Compound  Functional  Adsorption energy ΔE_F calculated with HSE06+D4 [eV]
h-YInO3(11-20)  the study of adsorption in HSE06+D4 (starting from r2SCAN's structures)  1.031